DFT results

Calculations on mobile electrons in CaBa₂B₆O₁₂ (R3̄) with r2SCAN+SOC yield a peak thermoelectric power factor per relaxation time at 300 K of 3.2 ×10¹⁰ W/(m K² s), a peak thermoelectric power factor per relaxation time at 600 K of 8.7 ×10¹⁰ W/(m K² s) and a peak thermoelectric power factor per relaxation time at 900 K of 15 ×10¹⁰ W/(m K² s). Calculations on electrons in Rb3As (P63/mmc) with HSE06+SOC yield a peak thermoelectric power factor per relaxation time at 300 K of 1.5 ×10¹⁰ W/(m K² s), a peak thermoelectric power factor per relaxation time at 600 K of 4.2 ×10¹⁰ W/(m K² s) and a peak thermoelectric power factor per relaxation time at 900 K of 7.8 ×10¹⁰ W/(m K² s). Calculations on mobile electrons in Cu₂ZnSnS₄ (CZTS) (P4̄2c) with r2SCAN+SOC (remark: The undoped crystal's own electrons and holes change the coefficient by 10 μV/K or more up to 10¹⁸ per cm³ at 600 K and up to 10¹⁹ at 900 K, and the second set's often at heavier doping and lower temperature too. Those values hang on the gap, and on giving electrons and holes the same relaxation time. r2SCAN usually makes a gap too narrow. HSE06 gives these bands a gap of 1.28 eV) yield a peak thermoelectric power factor per relaxation time at 300 K of 3.7 ×10¹⁰ W/(m K² s), a peak thermoelectric power factor per relaxation time at 600 K of 12 ×10¹⁰ W/(m K² s) and a peak thermoelectric power factor per relaxation time at 900 K of 23 ×10¹⁰ W/(m K² s). With r2SCAN+SOC, we obtain for holes in TlIn3S5 (C2/m) a peak thermoelectric power factor per relaxation time at 300 K of 8.8 ×10¹⁰ W/(m K² s). Calculations on electrons in Y3WB7 (Cmcm) with HSE06+SOC yield a peak thermoelectric power factor per relaxation time at 300 K of 8.1 ×10¹⁰ W/(m K² s), a peak thermoelectric power factor per relaxation time at 600 K of 16 ×10¹⁰ W/(m K² s) and a peak thermoelectric power factor per relaxation time at 900 K of 16 ×10¹⁰ W/(m K² s). With HSE06+SOC, we obtain for holes in perovskite SrHfS3 (Pnma) a peak thermoelectric power factor per relaxation time at 300 K of 4.9 ×10¹⁰ W/(m K² s) and a peak thermoelectric power factor per relaxation time at 900 K of 26 ×10¹⁰ W/(m K² s). With r2SCAN+SOC, we obtain for mobile electrons in NaRbO (P4/nmm) a peak thermoelectric power factor per relaxation time at 300 K of 2.4 ×10¹⁰ W/(m K² s), a peak thermoelectric power factor per relaxation time at 600 K of 6.7 ×10¹⁰ W/(m K² s) and a peak thermoelectric power factor per relaxation time at 900 K of 12 ×10¹⁰ W/(m K² s). Calculations on mobile electrons in ordered Mg₀.₂₅Hg₀.₇₅S (P4̄3m) with HSE06+SOC yield a peak thermoelectric power factor per relaxation time at 300 K of 1.5 ×10¹⁰ W/(m K² s), a peak thermoelectric power factor per relaxation time at 600 K of 4.0 ×10¹⁰ W/(m K² s) and a peak thermoelectric power factor per relaxation time at 900 K of 7.3 ×10¹⁰ W/(m K² s). Calculations on mobile electrons in TaSnF₇ (P2₁/m) with HSE06+SOC yield a peak thermoelectric power factor per relaxation time at 300 K of 6.2 ×10¹⁰ W/(m K² s), a peak thermoelectric power factor per relaxation time at 600 K of 11 ×10¹⁰ W/(m K² s) and a peak thermoelectric power factor per relaxation time at 900 K of 11 ×10¹⁰ W/(m K² s). With HSE06+SOC, we obtain for hole carriers in weberite-type Na₂Te₂O₇ a peak thermoelectric power factor per relaxation time at 300 K of 12 ×10¹⁰ W/(m K² s), a peak thermoelectric power factor per relaxation time at 600 K of 14 ×10¹⁰ W/(m K² s) and a peak thermoelectric power factor per relaxation time at 900 K of 14 ×10¹⁰ W/(m K² s). With HSE06+SOC, we obtain for holes in Al4B6O15 (R3) a peak thermoelectric power factor per relaxation time at 300 K of 11 ×10¹⁰ W/(m K² s), a peak thermoelectric power factor per relaxation time at 600 K of 16 ×10¹⁰ W/(m K² s) and a peak thermoelectric power factor per relaxation time at 900 K of 16 ×10¹⁰ W/(m K² s). Calculations on mobile electrons in Cd₂MgS₃ (Cmc2₁) with r2SCAN+SOC yield a peak thermoelectric power factor per relaxation time at 300 K of 1.9 ×10¹⁰ W/(m K² s), a peak thermoelectric power factor per relaxation time at 600 K of 5.2 ×10¹⁰ W/(m K² s) and a peak thermoelectric power factor per relaxation time at 900 K of 9.4 ×10¹⁰ W/(m K² s). Calculations on hole carriers in RbLiB₂H₈ (Cmc2₁) with r2SCAN+SOC (remark: The holes are so heavy that they may hop rather than move in bands, which the calculation assumes) yield a peak thermoelectric power factor per relaxation time at 300 K of 18 ×10¹⁰ W/(m K² s), a peak thermoelectric power factor per relaxation time at 600 K of 21 ×10¹⁰ W/(m K² s) and a peak thermoelectric power factor per relaxation time at 900 K of 23 ×10¹⁰ W/(m K² s). Calculations on mobile electrons in zinc-blende gallium phosphide (F4̄3m) with HSE06+SOC yield a peak thermoelectric power factor per relaxation time at 300 K of 16 ×10¹⁰ W/(m K² s), a peak thermoelectric power factor per relaxation time at 600 K of 62 ×10¹⁰ W/(m K² s) and a peak thermoelectric power factor per relaxation time at 900 K of 130 ×10¹⁰ W/(m K² s). With r2SCAN+SOC, we obtain for mobile electrons in La₂O₃ (lanthanum oxide) (R3̄c) a peak thermoelectric power factor per relaxation time at 300 K of 4.0 ×10¹⁰ W/(m K² s), a peak thermoelectric power factor per relaxation time at 600 K of 14 ×10¹⁰ W/(m K² s) and a peak thermoelectric power factor per relaxation time at 900 K of 25 ×10¹⁰ W/(m K² s). Calculations on hole carriers in Li₄SnS₄ (lithium orthothiostannate) (Pnma) with HSE06+SOC yield a peak thermoelectric power factor per relaxation time at 300 K of 7.9 ×10¹⁰ W/(m K² s), a peak thermoelectric power factor per relaxation time at 600 K of 19 ×10¹⁰ W/(m K² s) and a peak thermoelectric power factor per relaxation time at 900 K of 26 ×10¹⁰ W/(m K² s). With HSE06+SOC, we obtain for hole carriers in In₂O₃ (indium oxide) (Pnma) a peak thermoelectric power factor per relaxation time at 300 K of 14 ×10¹⁰ W/(m K² s). Calculations on hole carriers in γ-molybdenum monocarbide (P6̄m2) with r2SCAN+SOC (remark: The undoped crystal's own electrons and holes change the coefficient by 10 μV/K or more up to 10²¹ per cm³ at 300 K, up to 10²¹ at 600 K and up to 10²¹ at 900 K, and the second set's often at heavier doping and lower temperature too. Those values hang on the overlap, and on giving electrons and holes the same relaxation time. r2SCAN can close a real gap. HSE06 gives these bands no gap) yield a peak thermoelectric power factor per relaxation time at 300 K of 1.4 ×10¹⁰ W/(m K² s), a peak thermoelectric power factor per relaxation time at 600 K of 5.5 ×10¹⁰ W/(m K² s) and a peak thermoelectric power factor per relaxation time at 900 K of 13 ×10¹⁰ W/(m K² s). With HSE06+SOC, we obtain for hole carriers in GaSr₆N₅ (P6₃/mcm) a peak thermoelectric power factor per relaxation time at 300 K of 4.8 ×10¹⁰ W/(m K² s) and a peak thermoelectric power factor per relaxation time at 600 K of 7.9 ×10¹⁰ W/(m K² s). With r2SCAN+SOC, we obtain for mobile electrons in triclinic silver dimolybdate a peak thermoelectric power factor per relaxation time at 300 K of 9.8 ×10¹⁰ W/(m K² s), a peak thermoelectric power factor per relaxation time at 600 K of 18 ×10¹⁰ W/(m K² s) and a peak thermoelectric power factor per relaxation time at 900 K of 19 ×10¹⁰ W/(m K² s). With HSE06 hybrid DFT, we obtain for mobile electrons in NaCl-type erbium arsenide a peak thermoelectric power factor per relaxation time at 300 K of 2.0 ×10¹⁰ W/(m K² s), a peak thermoelectric power factor per relaxation time at 600 K of 7.8 ×10¹⁰ W/(m K² s) and a peak thermoelectric power factor per relaxation time at 900 K of 16 ×10¹⁰ W/(m K² s). With r2SCAN+SOC, we obtain for mobile electrons in hexagonal barium bromide (P6̄2m) a peak thermoelectric power factor per relaxation time at 300 K of 3.2 ×10¹⁰ W/(m K² s), a peak thermoelectric power factor per relaxation time at 600 K of 8.8 ×10¹⁰ W/(m K² s) and a peak thermoelectric power factor per relaxation time at 900 K of 16 ×10¹⁰ W/(m K² s). With HSE06+SOC, we obtain for mobile electrons in CuAlBr₄ (copper(I) tetrabromoaluminate) (P4̄2c) a peak thermoelectric power factor per relaxation time at 300 K of 2.3 ×10¹⁰ W/(m K² s), a peak thermoelectric power factor per relaxation time at 600 K of 6.3 ×10¹⁰ W/(m K² s) and a peak thermoelectric power factor per relaxation time at 900 K of 11 ×10¹⁰ W/(m K² s). Calculations on electrons in NaYTiO4 (Pbcm) with HSE06+SOC yield a peak thermoelectric power factor per relaxation time at 300 K of 9.3 ×10¹⁰ W/(m K² s), a peak thermoelectric power factor per relaxation time at 600 K of 18 ×10¹⁰ W/(m K² s) and a peak thermoelectric power factor per relaxation time at 900 K of 26 ×10¹⁰ W/(m K² s).